Simulation summary

crystal, space group, theory, unit cell volume [Å³], number of atoms in the cell
O6PbSnTi2, "Amm2, No. 38", SevenNet-0 (machine-learned potential), 284.8, 20
Ge2K3O7Sc, "P6_3/mmc, No. 194", r2SCAN meta-GGA, 412.4, 26